First-principles data

Q: What does r²SCAN give for Li3O3Ru [P1, no. 1]?
A: The total magnetic moment per atom is 0.00 μ_B/atom.

Q: What does r²SCAN give for Mg2Ti2NbN5 [I41/a]?
A: The total magnetic moment per atom is 0.00 μ_B/atom.

Task: estimate the r²SCAN result for InLi2Ni [F-43m, no. 216].
Answer: total magnetic moment per atom 0.00 μ_B/atom

Task: estimate the r²SCAN result for N5NaSrU2 [P4/mmm, no. 123].
Answer: total magnetic moment per atom 0.00 μ_B/atom